crystal, symmetry, system, method, remark, result
Ba2CaPd3O6, "Fmmm, orthorhombic", "Ca-on-Ba antisite defect, Wyckoff site 8f, x = 0.25, y = 0.25, z = 0.25, optimal growth conditions for forming this defect", r2SCAN with HSE06 band edges, further charges may be stable, ΔE_f(q = 0) with the Fermi energy at the VBM 1.01 eV
InGaS3, "Cmc21, orthorhombic", "S-on-Ga antisite defect, in the growth regime where the defect forms most readily", r2SCAN+rVV10 with HSE06 band edges, -, ΔE_f(q = +3) with the Fermi energy at the VBM -0.41 eV; ΔE_f(q = +2) with the Fermi energy at the VBM 0.28 eV; ΔE_f(q = +1) with the Fermi energy at the VBM 0.59 eV; ΔE_f(q = 0) with the Fermi energy at the VBM 1.65 eV; ΔE_f(q = -1) with the Fermi energy at the VBM 3.09 eV; ΔE_f(q = -2) with the Fermi energy at the VBM 6.17 eV